Calculated properties

| crystal | space group | theory | remark | result |
|---|---|---|---|---|
| TmPdAs | Pnma | DFT (r2SCAN) | metallic, and in good metals electrons carry most of the heat | B/G ratio 2.11; compressional wave velocity 4.35 km s⁻¹; shear sound velocity 2.34 km s⁻¹; mean sound velocity vm 2.62 km s⁻¹; characteristic Debye temperature Θ 294 K; κL,min 0.72 W m-1 K-1 |
| K3Sm2TbSe6 | C2/m | r2SCAN+rVV10 | - | formation enthalpy -2.05 eV atom⁻¹ |